Ti4CaSr3O12 (space group C2)
functional: r2SCAN
energy separation between the two highest valence bands: 0.00 eV

W6LiCCl18 (space group P1)
functional: HSE06
calculated electronic band gap: 1.04 eV